| Compound | Symmetry | Theory | Maximum principal index of refraction at λ = 1310 nm |
|---|---|---|---|
| ZnCN2 | No. 131 | r²SCAN with the gap of HSE06, with independent particles | 1.76 |